Simulation summary

compound, space group, method, result
MnGa2, P4/mmm, PBEsol, unit cell volume (3 atoms) 46.42 Å³; volume per atom 15.47 Å³
vanadium fluoride VF3, No. 204, r²SCAN, unit cell volume 415.0 Å³; number of atoms in the cell 32
copper vanadium telluride Cu3VTe4, No. 215, r²SCANh, unit cell volume (Z = 1) 207.0 Å³
C10H10AuN2S8, No. 2, r²SCAN+rVV10, unit cell volume 809.1 Å³; number of formula units Z 2; volume per atom 13.05 Å³
La7Pd3 intermetallic, No. 186, r²SCAN, unit cell volume (Z = 2) 616.0 Å³; volume per atom 30.80 Å³
TaNi2 intermetallic, No. 227, HSE06, unit cell volume 302.3 Å³; number of atoms in the cell 24
C5Nb2Si2V, No. 156, vdW-DF2, unit cell volume 128.4 Å³; number of atoms in the cell 10
lithium gallium carbide LiGaC, No. 194, MS2, unit cell volume 75.00 Å³; number of atoms in the cell 6
F4H2KRb, No. 97, r²SCAN, unit cell volume (16 atoms) 230.5 Å³
BaCuP, P63/mmc, LDA, unit cell volume (6 atoms) 130.9 Å³
BeMg3S3Te, No. 160, HSE06, "unit cell volume (hexagonal axes, Z = 3) 543.4 Å³"
copper vanadium fluoride CuVF6, No. 148, PBEsol, "unit cell volume (hexagonal axes, 24 atoms) 290.4 Å³"